First-principles data

| Formula | Space group | Case | Method | Remark | Result |
|---|---|---|---|---|---|
| ZnSeO3 | Pnma | interstitial O | hybrid DFT (HSE06) | further charges may be stable | E(0/2-) - E_VBM 2.97 eV; E_CBM - E(0/2-) 2.20 eV |
| Ag2Rh5 | I4/mmm | - | DFT (PBEsol) | - | heat of formation 0.09 eV atom⁻¹ |
| RuAl(110)/PrHg(110) | - | - | r²SCAN+rVV10 | - | work of separation 2.90 J m⁻²; shortest film–substrate distance 2.59 Å; contact potential Vc 1.35 eV |
| RbK2RhCl6 | Pmmn | - | r²SCAN+rVV10 | - | calculated minimum direct band gap 2.02 eV |
| Sc3Ni2CuAl3 | P-62m | - | DFT (r2SCAN) | - | unscreened Drude plasma frequency ħω_p 4.24 eV; smallest principal value of unscreened ħω_p 3.24 eV; solar absorptivity of the opaque material 40 %; daylight transmittance of a 10 nm film 20 %; interband ε2 averaged over 800–2500 nm 31 |
| TlUV2O8 | P-3m1 | - | r²SCAN+U | - | U 5f orbital occupancy per atom 2.5; occupied U 5f band centre relative to the VBM -1.69 eV; V 3d orbital occupancy per atom 2.9; occupied V 3d band centre relative to the VBM -3.68 eV; O 2p orbital occupancy per atom 4.7; occupied O 2p band centre relative to the VBM -2.77 eV |
| Rb2Cd2SeS2 | C2/m, #12 | - | r²SCAN+rVV10 | - | energy above the convex hull 56 meV/atom; cohesive energy per atom 2.92 eV atom⁻¹; crystal density 4.24 g/cm3 |
| MgAuGa2 | Cmcm, #63 | - | DFT (r2SCAN) | - | C_abs/V of a small sphere in water (400–700 nm) 9.6 μm²/μm³; C_abs/V of a small sphere in water (700–1350 nm) 4.2 μm²/μm³ |